First-principles data

orthorhombic K5H4F [Immm] / PET-MAD-S 1.6 (machine-learned potential) / volume of the unit cell (20 atoms): 427.9 Å³
rhombohedral Cd3GeS4 [R3m] / PBEsol / volume of the unit cell (hexagonal axes): 474.9 Å³ / number of formula units Z: 3 / volume per atom: 19.79 Å³
tetragonal YInO2S [P4mm] / vdW-DF3-opt2 / volume of the unit cell (5 atoms): 88.48 Å³
monoclinic Sr3P2 [C2/m] / PBEsol / volume of the unit cell (Z = 6): 944.8 Å³
tetragonal Ni2AuZn [P4/mmm] / SevenNet-l3i5 (machine-learned potential) / volume of the unit cell (4 atoms): 53.88 Å³
tetragonal SrPd2Zn2 [I4/mmm] / r2SCAN+rVV10 / volume of the unit cell: 195.9 Å³ / number of atoms in the cell: 10
Li2CaSiS4 [I-42m] / r2SCAN / volume of the unit cell (Z = 2): 309.3 Å³
CoAu3Sn4 [P-3m1] / HSE12s+SOC (remark: doubtful: the run may have ended in a false, metastable or unconverged electronic or spin state) / volume of the unit cell: 172.3 Å³ / number of atoms in the cell: 8
orthorhombic Rb2NbCl3F [Immm] / HSE06 / volume of the unit cell: 367.5 Å³ / number of atoms in the cell: 14 / volume per atom: 26.25 Å³
cubic MgTiIrRh [F-43m] / HSE06 / volume of the unit cell: 229.7 Å³ / number of atoms in the cell: 16
tetragonal MgCdSi2Sb4 [I-4] / LDA / volume of the unit cell: 466.6 Å³ / number of formula units Z: 2
tetragonal InBAl2Sb4 [I-4] / PET-OMat-S (machine-learned potential) / volume of the unit cell (16 atoms): 451.6 Å³ / volume per atom: 28.23 Å³